Simulation summary

formula & symmetry & case & functional & remark & result & expt. \\
\hline
Ba3CdTa2O9 & P-3m1 & Ta vacancy & DD-RSH-CAM & further charges may be stable & (+/0) donor level above the valence band 1.97 eV; donor ionization energy (+/0) 4.32 eV; acceptor ionization energy (0/−) 2.37 eV; (0/−) acceptor level below the conduction band 3.92 eV; (−/5−) transition level above the valence band 3.32 eV; (−/5−) transition level below the conduction band 2.97 eV & - \\
ordered Mg$_{0.25}$Cd$_{0.75}$S & P$\bar{4}$3m & -2.4% biaxial strain in the (001) plane, other dimensions held & DFT-HSE06 & - & softest optical mode frequency at q = 0 (negative if unstable) 51.54 cm^-1 & - \\
LiAc$_{3}$Mn$_{2}$O$_{9}$ & P$\bar{3}$m1 & - & r2SCAN with spin–orbit coupling & - & orbital moment per Mn atom (M ∥ c) -0.009 Bohr magnetons; m$_{L}$(Mn) with spins along the a direction -0.008 Bohr magnetons & - \\
Ba$_{3}$LaMg$_{10}$Si$_{6}$ & I4mm & - & DFT-r2SCAN & - & D(E) averaged from about 0.4 eV below to about 0.4 eV above E$_{F}$ 0.290 states/eV per atom; mixing enthalpy with respect to P4mm La$_{2}$Mg$_{5}$Si$_{3}$ and P4mm Ba$_{2}$Mg$_{5}$Si$_{3}$ 18.26 meV per atom & - \\
LaOs$_{4}$Sb$_{12}$ & Im$\bar{3}$ & - & r2SCANh & - & enthalpy of formation -0.3 eV/atom & - \\
Ba$_{13}$Y$_{6}$F$_{43}$ & R3 & - & DFT-r2SCAN & - & Ba 5d partial density of states at the Fermi level per eV per Ba atom 0.58; Y 4d partial density of states at the Fermi level per eV per Y atom 0.21; F 2p partial density of states at the Fermi level per eV per F atom 0.029 & - \\
ZrFeNi & Imma & - & DFT-r2SCAN & - & volume per atom 14 Å³/atom & - \\
C$_{14}$H$_{14}$Cl$_{2}$CuN$_{2}$O$_{2}$ & P$\bar{1}$ & - & r2SCAN+rVV10 & - & energy above hull (E$_{hull}$) 233 meV per atom; E$_{coh}$ per atom 4.86 eV/atom; D$_{calc}$ 1.75 g/cc & - \\
Tl$_{6}$SeI$_{4}$ & P4/mnc & - & r2SCAN+rVV10 & - & enthalpy of formation -0.7 eV/atom & formation enthalpy = -0.5745 eV/atom (298 K, EMF) \\
Li$_{2}$SrGeS$_{4}$ & I$\bar{4}$2m & substitutional Co impurity at the Li site (Co$_{Li}$) & r2SCAN with HSE06 band edges & - & (2+/+) double donor level above the valence band 0.05 eV; (2+/+) double donor level below the conduction band 3.20 eV; (+/0) donor level above the valence band 1.83 eV; donor ionization energy (+/0) 1.41 eV & - \\
Rb2AsO3F & Pnma & - & DFT-r2SCAN & - & hole effective mass along b 3.6 m_e; hole effective mass along [001] 4.1 m_e & - \\
Ni2PtAl3 & Cmmm & on the lattice of Ru2PtAl3 & DFT-PBEsol & - & D(E) averaged from about 0.2 eV below to about 0.2 eV above E$_{F}$ 0.413 states/eV per atom & - \\